Computed values

Compound	Space group	System	Functional	Remark	Result
orthorhombic Ti2WGe2Si4	C222, #21	-	PET-MAD-S 1.6 (machine-learned potential)	-	incompressibility 146 GPa
tetragonal CaPd4Ag2	I4/mmm, #139	-	r²SCAN	-	intensity reflection coefficient at 450 nm 44 %; intensity reflection coefficient at 550 nm 48 %; intensity reflection coefficient at 633 nm 50 %; intensity reflection coefficient at 650 nm 50 %
PtSn2(111) (Fm-3m)/Ca2AsI(0001) (R-3m) interface	-	-	r²SCAN+rVV10	this method failed a lab check: work of separation	work of separation 0.222 J/m²
rhombohedral V4WC4N	R-3m, #166	-	mBEEF	-	atomic volume 9.1 Å³/atom
hexagonal TiFeAs	P-62m, #189	-	r²SCAN	-	C11 261 GPa; C12 96.5 GPa; C13 110 GPa; C33 233 GPa; C44 107 GPa
monoclinic ZnSc5GaAl4O16	C2/m, #12	-	r²SCAN	-	mass density 4.22 g/cm^3; energy above the convex hull of competing phases 32 meV/atom; cohesive energy Ec 6.43 eV atom⁻¹
Cu2InBSe4	I-4	-	r²SCAN	-	effective mass of electrons 0.13 mₑ
trigonal Ge2Sb2S5	P-3m1, #164	electrons in the conduction band	r²SCAN + spin-orbit coupling	The undoped crystal's own electrons and holes change the coefficient by 10 μV/K or more up to 10²⁰ per cm³ at 300 K, up to 10²⁰ at 600 K and up to 10²¹ at 900 K, and the second set's often at heavier doping and lower temperature too. Those values hang on the overlap, and on giving electrons and holes the same relaxation time. r2SCAN can close a real gap. HSE06 gives these bands a gap of 0.07 eV	(PF/τ)_max (300 K) 8.6 ×10¹⁰ W/(m K² s); (PF/τ)_max (600 K) 17 ×10¹⁰ W/(m K² s); (PF/τ)_max (900 K) 21 ×10¹⁰ W/(m K² s)
tetragonal Rh3Cu	P4/mmm, #123	-	r²SCAN	-	elastic tensor component C33 301.2 GPa; elastic tensor component C44 154.3 GPa; Poisson's ratio (Voigt–Reuss–Hill average) 0.288; polycrystalline P-wave velocity 5.855 km/s; S-wave velocity of the polycrystalline material 3.197 km/s; θD^el 448.1 K
Fm-3m YSb(100) on P63mc GaN(10-10)	-	-	r²SCAN+rVV10	this method failed a lab check: work of separation	work of separation 1.20 J/m²
tetragonal SrCuF4	I4_1/a, #88	-	HSE06	-	magnitude of the largest Cu magnetic moment within atomic spheres 0.82 μ_B
tetragonal MoNi9Si2	P4/mmm, #123	-	r²SCAN	-	EFG tensor eigenvalue Vzz for Mo 6.22 ×10²¹ V/m²; EFG asymmetry parameter η at the Mo site 0.00; magnitude of the Mo quadrupole coupling constant 3.31 MHz; highest-frequency Mo NQR line 0.992 MHz; EFG tensor eigenvalue Vzz for Si 0.18 ×10²¹ V/m²; EFG asymmetry parameter η at the Si site 0.00
VFe4	I4/m	-	r²SCAN	-	n(V 3d) per atom summed over filled states 3.9; occupied V 3d band center relative to the Fermi level -2.34 eV; n(Fe 3d) per atom summed over filled states 6.8; occupied Fe 3d band center relative to the Fermi level -2.53 eV
(SnO2)0.775(SiO2)0.105(Al2O3)0.047(WO3)0.073 glass	-	-	r²SCAN+rVV10	a learned potential made the glass	κ_min (Cahill-Pohl, 300 K) 0.93 W/m·K; Cahill–Pohl κ_min in the high-temperature limit 1.0 W/m·K; speed of sound (longitudinal) 5.02 km/s; transverse speed of sound 2.69 km/s
CsRbH2Se2	Pm	-	HSE06+BSE	-	exciton binding energy (lowest direct state) 1.036 eV; energy of the first bright exciton 2.605 eV; refractive index at 589 nm including excitonic effects 2.036
rhombohedral CaThCl6	R-3, #148	-	HSE06	-	calculated energy gap 6.39 eV